Computed values

Task: estimate the HSE result for silver tetracyanoborate (AgBC$_{4}$N$_{4}$) [P-43m, No. 215].
Answer: average volume per atom 19.3 Å^3/atom

Q: What does r2SCAN+SOC give for Ba3SrBi2O9 [P-3m1] (remark: The undoped crystal's own electrons and holes change the coefficient by 10 μV/K or more up to 10¹⁸ per cm³ at 600 K and up to 10²⁰ at 900 K, and the second set's often at heavier doping and lower temperature too. Those values, of which some even have their sign reversed, hang on the gap, and on giving electrons and holes the same relaxation time. r2SCAN usually makes a gap too narrow)?
A: The S (undoped, 600 K) is -426 μV K⁻¹ and the S (undoped, 900 K) is -287 μV K⁻¹.

Q: What does r2SCAN+D3(BJ) give for C$_{6}$H$_{4}$BCl$_{3}$N$_{2}$Se [C2/m, No. 12] (at 4.5 GPa) (remark: doubtful)?
A: The hole effective mass m$_{h}$* harmonically averaged over directions is 1.747 m_0.

Q: What does r2SCAN+rVV10 give for P-3m1 ZrTe2(0001) on P4/mbm RbAlF4(001) (remark: this method failed a lab check: work of separation)?
A: The work of separation W$_{sep}$ is 0.142 J/m2.

Task: estimate the HSE06+SOC result for Ag$_{2}$CdSnTe$_{2}$Se$_{2}$ [Fmm2, No. 42].
Answer: thermopower of the undoped material at 300 K assuming DOS-proportional scattering -582 μV K⁻¹, thermopower of the undoped material at 600 K assuming DOS-proportional scattering -294 μV K⁻¹ and thermopower of the undoped material at 900 K assuming DOS-proportional scattering -195 μV K⁻¹

Task: estimate the r2SCAN shifted to the HSE06 gap result for Mn$_{3}$Si$_{2}$Se$_{6}$ [P-31c, No. 163].
Answer: ordinary index n$_{o}$ at 589 nm (E ⊥ c) 2.95 and RI at 589 nm (along c) 2.74

Q: What does r²SCAN give for Y$_{4}$Si$_{2}$C [C2/m, No. 12]?
A: The elastic constant C$_{11}$ is 79.7 GPa, the elastic constant C$_{12}$ is 66.4 GPa, the elastic constant C$_{13}$ is 66.8 GPa, the elastic constant C$_{22}$ is 137 GPa, the elastic constant C$_{23}$ is 54.3 GPa and the elastic constant C$_{33}$ is 162 GPa.

Task: estimate the r²SCAN result for EuSc3(BO3)4 [C2/c, #15].
Answer: number of electrons in occupied 5d states per Eu atom 1.0, centroid of the occupied Eu 5d PDOS (E$_{VBM}$ = 0) -3.05 eV, number of electrons in occupied 4f states per Eu atom 6.2, centroid of the occupied Eu 4f PDOS (E$_{VBM}$ = 0) -1.14 eV, number of electrons in occupied 3d states per Sc atom 1.1 and centroid of the occupied Sc 3d PDOS (E$_{VBM}$ = 0) -3.17 eV

Task: estimate the r2SCAN+rVV10 result for Tl$_{2}$PaI$_{2}$Br$_{4}$ [C2/m, No. 12].
Answer: valence-band separation E$_{v1}$ − E$_{v2}$ within the VBM spin channel 1.85 eV and ΔE to VB top of opposite spin 1.85 eV

Q: What does DD-RSH-CAM give for Te on the Sb site in GeSb$_{4}$S$_{7}$ [P2$_{1}$/m, No. 11] (site 2e at 0.42 0.25 0.88)?
A: The (+/-) thermodynamic transition level above the valence band edge is 1.18 eV and the (+/-) thermodynamic transition level below the conduction band edge is 0.43 eV.

Task: estimate the r²SCAN result for CaNiC$_{2}$ [Amm2, No. 38].
Answer: elastic constant C$_{11}$ 151 GPa, elastic constant C$_{12}$ 44.8 GPa, elastic constant C$_{13}$ 53.9 GPa, elastic constant C$_{22}$ 331 GPa, elastic constant C$_{23}$ 107 GPa and elastic constant C$_{33}$ 276 GPa

Q: What does r2SCAN+D3(BJ) give for K$_{3}$RbPd$_{2}$O$_{4}$ [Cm, No. 8] (remark: doubtful)?
A: The hole effective mass m$_{h}$* harmonically averaged over directions is 2.035 m_0.